Computed values

[r²SCAN] rhombohedral Ta₆Al₇ (No. 166): C11 = 322 GPa, C12 = 100 GPa, C13 = 92.1 GPa, C33 = 324 GPa, C44 = 90.3 GPa, C14 = -8.5 GPa
[mBEEF] (001) tetragonal CaZrP surface (No. 129), thickness t = 7.7 Å: D(E) averaged from about 0.2 eV below to about 0.2 eV above E_F = 0.249 states/eV per atom